DFT results

* ilmenite-type TiSnO3 (R-3): r²SCAN+SOC relaxation-time-normalized electrical conductivity of the undoped crystal parallel to the a axis at 900 K 0.0084 ×10¹⁸ per Ω m s, intrinsic electrical conductivity in the c direction divided by the relaxation time at 900 K 0.0054 ×10¹⁸ per Ω m s
* Bi₂AlLiRb₂ (Ibam): HSE06+SOC relaxation-time-normalized electrical conductivity of the undoped crystal parallel to the a axis at room temperature 3.1e-05 ×10¹⁸ per Ω m s, relaxation-time-normalized electrical conductivity of the undoped crystal parallel to the a axis at 600 K 0.016 ×10¹⁸ per Ω m s, relaxation-time-normalized electrical conductivity of the undoped crystal parallel to the a axis at 900 K 0.17 ×10¹⁸ per Ω m s, b-axis electrical conductivity per relaxation time σ/τ of the undoped material at 600 K 0.0080 ×10¹⁸ per Ω m s, b-axis electrical conductivity per relaxation time σ/τ of the undoped material at 900 K 0.054 ×10¹⁸ per Ω m s